When LiHCO2·H2O (Amm2) is calculated with vdW-DF3-opt2, the unit-cell volume is 155.5 Å³ and the number of atoms in the cell is 16.
We ran PET-OMAD-S (machine-learned potential) on Ag5Cl3Br2 (Immm) and found that its unit-cell volume (20 atoms) is 424.9 Å³.
When Pd$_{2}$ScZn$_{2}$ (C2/m) is calculated with PBEsol, the unit-cell volume is 154.5 Å³, the number of atoms in the cell is 10 and the volume per atom is 15.45 Å³.
We ran HISS on Pt$_{2}$SrBaGe$_{6}$ (Amm2) and found that its unit-cell volume is 415.3 Å³, its number of formula units Z is 2 and its volume per atom is 20.77 Å³.
We ran r2SCAN on KLuS2 (R-3m) and found that its unit-cell volume (hexagonal axes) is 296.3 Å³ and its number of atoms in the cell is 12.
When Ga$_{2}$Rh (Fm-3m) is calculated with rSCAN, the unit-cell volume (12 atoms) is 198.9 Å³.
We ran PBEsol on Nb$_{2}$O$_{3}$ (R-3) and found that its unit-cell volume (hexagonal axes, Z = 12) is 804.6 Å³.
We ran r²SCAN+U+rVV10 on KCr2F6 (I-4m2) and found that its unit-cell volume (Z = 2) is 253.4 Å³ and its volume per atom is 14.08 Å³.
We ran MACE-MPA-0 (machine-learned potential) on HfTiC2 (P4/mmm) and found that its unit-cell volume is 46.29 Å³ and its number of atoms in the cell is 4.
When Ag2Sc2S3Se (C2) is calculated with PBEsol, the unit-cell volume is 383.8 Å³, the number of formula units Z is 2 and the volume per atom is 23.98 Å³.
When K3Cl2Br (P-6m2) is calculated with PBE, the unit-cell volume is 203.2 Å³ and the number of atoms in the cell is 6.
We ran PBE+D3(BJ) on PtNbS$_{4}$ (P2/m) and found that its unit-cell volume is 112.8 Å³ and its number of atoms in the cell is 6.